DFT-LDA predicts that Mg3S5SeZn3 (#156) has a CBM effective mass of 0.17 mₑ.
r2SCAN+rVV10 gives C21H14N2O (P21) a CBM effective mass of 13.00 mₑ.
r2SCAN meta-GGA gives Se substituting for Si at the NiSi(010)/Si(001) interface (0.84×10¹⁴ atoms/cm²) (remark: an idealized interface; this method failed its lab check) an interface segregation energy E_seg with respect to bulk Si of -1.17 eV, an E_seg (relative to bulk NiSi) of -1.08 eV and a Schottky barrier height change for electrons relative to the clean interface of -0.08 eV.
HSE06 hybrid DFT gives HfNb4Ti (#38) ((1,1) superlattice) a calculated band gap Eg of 0.00 eV.
r2SCAN+U gives Ca2CeMoO6 (#14) a CBM effective mass of 13.00 mₑ.
r2SCAN meta-GGA predicts that Y3NiSn3Ge2 (P-62m) has an Y 4d partial density of states at the Fermi level per eV per Y atom of 0.70, a Ni 3d partial density of states at the Fermi level per eV per Ni atom of 0.55, a Sn 5s partial density of states at the Fermi level per eV per Sn atom of 0.10, a Sn 5p partial density of states at the Fermi level per eV per Sn atom of 0.31, a Ge 4s partial density of states at the Fermi level per eV per Ge atom of 0.080 and a Ge 4p partial density of states at the Fermi level per eV per Ge atom of 0.33.
r2SCAN meta-GGA gives the (10-1) facet of GaIrLa2 (#11) a vacuum work function of 2.42 eV.
r2SCAN+U gives MgNiO7P2 (#2) a slope of ln(magnetic moment) vs. ln(volume) of -0.04 and a modulus of hydrostatic compression of 38.5 GPa.
r2SCAN meta-GGA predicts that NbO3Sr (#127) has a D(EF) of 0.25 per eV per atom.
HSE06 hybrid DFT predicts that BiMnAlO5 (Pbam) has a largest absolute integrated magnetization in any Mn atomic sphere of 2.60 Bohr magnetons.
r2SCAN+rVV10 predicts that Zn3In2Te6 (R3) has a mass per unit volume of 5.71 g cm⁻³, a decomposition energy ΔEd (compound minus competing phases) of 19 meV atom⁻¹ and an E_coh per atom of 2.78 eV/atom.
r2SCAN meta-GGA gives the (01-12) facet of O2Sr (#148) a VBM depth below vacuum of 3.88 eV.
r2SCAN+U gives ScV15O24 (P1) a maximum local magnetic moment of 1.50 Bohr magnetons, a μ0M of 0.00 T and an energy by which FM order is favored over the best competing order of -12 meV per magnetic atom.
r2SCAN+rVV10 gives As2AuPaTh2 (#164) a volume of 26.4 Å³/atom.
PET-MAD-S 1.6 (machine-learned potential) gives LaPS (#62) a volume of 23.7 Å³/atom.
r2SCAN+rVV10 shifted to the HSE06 gap gives C14H12FeN2O6 (C2/c) a calculated absorption threshold measured from the band-gap energy of 0.00 eV, an energy at which direct absorption first reaches 10 per micrometre of 2.56 eV, an absorption coefficient at 589 nm from direct transitions of 0.00 per μm and a theoretical maximum power conversion efficiency of a 0.5 μm thick solar cell from direct absorption of 9.7 %.
r2SCAN meta-GGA predicts that columbite-type O6V2Zn has a position of the strongest Raman peak of 595 cm-1, a % of total integrated Raman intensity in the dominant peak of 31, a differential Raman cross section per unit volume of the strongest line of 3900 ×10⁻⁹ per cm per sr, a differential Raman cross section per unit volume summed over all lines of 13000 ×10⁻⁹ per cm per sr and a directionally averaged high-frequency permittivity of 6.56.
phonons at Γ and the response to a field (r2SCAN+rVV10) predicts that BrIK2Na2Sb2Sn2 (#160) (temperature: 600, bands: hse06, carriers: electrons, doping: 19) has a static permittivity entered in the AMSET transport calculation of 10.4 and an effective polar phonon energy of 18 meV.
r2SCAN meta-GGA gives As2PSbZr4 (#187) a volume-normalized absorption cross section of a small nanosphere in water (400–700 nm) of 18 μm²/μm³ and a volume-normalized absorption cross section of a small nanosphere in water (700–1350 nm) of 5.2 μm²/μm³.
GGA-PBEsol gives CoCuO6Y2 (#148) a formation enthalpy of -2.23 eV/atom.
HSE06 hybrid DFT predicts that Mg on Zn's site in Mg2HgZnS4 (I-42m) (remark: further charges may be stable) has a (2+/0) transition level above the valence band of 0.18 eV and a (2+/0) transition level below the conduction band of 2.61 eV.
GGA-PBEsol predicts that In2O3 (#194) (under 2 GPa) has a wavenumber of the lowest-lying optical phonon at the Brillouin zone centre (negative if imaginary) of 66.78 cm-1.
HSE06 hybrid DFT predicts that a random alloy of CuxAg1−xGaTe2 (x = 0.75) (#122) has a gap from the valence-band maximum to the conduction-band edge at zone-boundary k = (0.5, 0.5, 0) of 1.57 eV.
r2SCAN meta-GGA gives Ti2Nb5Mo (I4/mmm) a D(EF) of 1.39 per eV per atom.
r2SCAN meta-GGA predicts that N4P2Th (#5) has a Bader partial charge averaged over Th sites of 2.58 e, a Bader partial charge averaged over P sites of 2.82 e and a Bader partial charge averaged over N sites of -2.06 e.
r2SCAN meta-GGA predicts that the (0001) facet of Ag6F12Zr (#148) (outermost layer 3 F, subsurface 3 F and 3 Ag) has a vacuum work function of 6.40 eV.
r2SCAN meta-GGA gives AuCa (#63) a formation enthalpy of -0.85 eV/atom.
r2SCAN meta-GGA predicts that Ba4O8RuTi (#65) (-1.5% uniaxial deformation along [010]) has a magnetic moment per atom of 0.14 μ_B/atom.
r2SCAN meta-GGA predicts that GaTiZn (#194) has a density of states within about 0.4 eV of the Fermi energy of 0.417 states/eV per atom, a Hill shear modulus of 86.43 GPa, a Young's modulus (Voigt–Reuss–Hill average) of 210.2 GPa, an elastic tensor component C11 of 245.4 GPa, an elastic tensor component C12 of 81.14 GPa and an elastic tensor component C13 of 64.63 GPa.
GGA-PBEsol gives HfLu2MgO6 (#148) (remark: without LO-TO splitting) a highest Γ-point phonon frequency of 665 cm-1.
r2SCAN+U gives CuMgMn3O8 (#12) a Mn–O nearest-neighbor distance of 1.90 Å, a Cu–O nearest-neighbor distance of 1.97 Å and a Mg–O nearest-neighbor distance of 2.04 Å.
r2SCAN+rVV10 predicts that Pm-3m YZn(110) on P6/mmm HfB2(10-11) has a W_sep of 3.02 J/m^2, a smallest cross-interface atomic separation of 2.23 Å and a contact potential difference Φ(YZn) − Φ(HfB2) of -0.62 eV.